BaSrSeS (space group No. 160), (10-11) facet, top layer a half layer of Se, then Sr, from the bulk band edges
functional: DFT-HSE06
valence band maximum below the vacuum level: 5.9 eV

Mo2S2SeTe, nanosheet
functional: DFT-PBEsol
remark: doubtful
valence band maximum below the vacuum level: 5.7 eV

CdS (space group R3m), (10-14) surface, ending in Cd over S, from the bulk band edges
functional: r2SCAN+rVV10
valence band maximum below the vacuum level: 6.5 eV
observed: CdS (phase not stated): surface ionisation energy 7.26 eV (photothreshold)

Cd4TeSeS2 (space group No. 121), (1 1 0) facet, top layer Cd2TeSe, then Cd, from the bulk band edges
functional: DFT-HSE06
valence band maximum below the vacuum level: 6.3 eV

hafnium zirconium oxide Hf7ZrO16 (space group No. 119), (1 1 2) facet, top layer a half layer of O, then a half layer of Hf, a half layer of O and 4 O, from the bulk band edges
functional: DFT-HSE06
valence band maximum below the vacuum level: 7.4 eV

PbSnSe2, sheet
functional: HISS
remark: doubtful
valence band maximum below the vacuum level: 6.4 eV

magnesium hafnium oxide MgHfO3 (space group No. 148), (10-11) facet, thickness t = 13.1 Å
functional: mTASK
valence band maximum below the vacuum level: 6.2 eV

strontium iron fluoride SrFeF5 (space group No. 14), (0 0 1) facet, top layer F, then F and F, from the bulk band edges
functional: r2SCAN+U
valence band maximum below the vacuum level: 9.1 eV